DFT results

r2SCAN+U+rVV10 gives Nb2VO7 in C2/c (remark: the magnetic order is undecided) a total spin moment per formula unit of 1.0 μB.

DFT (r2SCAN) gives Mg2Pt in I4/mcm a total spin moment per formula unit of 0.00 μB.

DFT (r2SCAN) predicts that wurtzite-derived Mg2SbN3 has a total spin moment per formula unit of 0.00 μB.

r2SCAN+rVV10 gives Cs2NpO4 in I4/mmm a total spin moment per formula unit of 0.00 μB.